Calculated properties

Q: What does derived from the RPA on formation and cohesion (on PBEsol's orbitals) give for half-Heusler MgNiSb (space group F-43m)?
A: The formation energy per magnesium atom in the random phase approximation is -1.34 eV.